First-principles data

r²SCAN predicts that Ca2NiIn3 (space group Pmm2) has an interband contribution to ε_2 at 0.5 eV of 42, an interband contribution to ε_2 at 0.75 eV of 37, an interband contribution to ε_2 at 1 eV of 18, an interband contribution to ε_2 at 1.25 eV of 16, an interband contribution to ε_2 at 1.5 eV of 22 and an interband contribution to ε_2 at 2 eV of 19.